Within DFT (PBEsol), PtAuIn3 intermetallic (space group P2/m) is found to have a cell volume per atom of 20.8 Å³/atom.